FrFePO4·6H2O [Imm2, orthorhombic] by r2SCAN+U → total magnetic moment per atom 0.2 μB per atom
Ga4OSe5 [P3m1, trigonal] by r²SCAN → total magnetic moment per atom 0.0 μB per atom
Nb2(PO4)3 [Pbcn] by r²SCAN → total magnetic moment per atom 0.1 μB per atom
NaH2AsO4·H2O [P2_12_12_1, orthorhombic] by r²SCAN → total magnetic moment per atom 0.0 μB per atom
Ba4La2RuSbO12 [C2/m, monoclinic] by r²SCAN → total magnetic moment per atom 0.0 μB per atom
Fe6Ni16Si7 [Fm-3m] by r²SCAN → total magnetic moment per atom 0.8 μB per atom
chalcopyrite LiInTe2 [I-42d] by r2SCAN+rVV10 → total magnetic moment per atom 0.0 μB per atom
Zr2CoPTe [P6_3/mmc, hexagonal] by r²SCAN → total magnetic moment per atom 0.0 μB per atom
BaMnSn [P4/nmm, tetragonal] by HSE06 → total magnetic moment per atom 0.0 μB per atom